compound, space group, method, result
Hf₄Ga₃Si₅, "Cm, #8", r²SCAN, unit cell volume 402.2 Å³; number of formula units Z 2; volume per atom 16.76 Å³
Ta₅W, "Cmmm, #65", GGA-PBEsol, unit-cell volume (Z = 2) 207.3 Å³; volume per atom 17.28 Å³
Zr₂SBr₂, "R3̄m, #166", r2SCAN+rVV10, cell volume V (hexagonal axes) 329.2 Å³; number of atoms in the cell 15; volume per atom 21.95 Å³
hexagonal yttria, "P3̄m1, #164", GGA-PBE, cell volume (Z = 1) 68.33 Å³; volume per atom 13.67 Å³
Pb₂HfTiO₆, "Amm2, #38", GGA-PBE, volume of the unit cell 280.1 Å³; number of formula units Z 2
NbW₅Mo₂, "P4/mmm, #123", GGA-PBEsol, unit cell volume 252.4 Å³; number of formula units Z 2
V5Mo, Cmmm, GGA-PBEsol, unit cell volume 159.8 Å³; number of formula units Z 2
stannite CZGS, "I4̄2m, #121", GGA-PBEsol, unit cell volume 292.9 Å³; number of atoms in the cell 16; volume per atom 18.31 Å³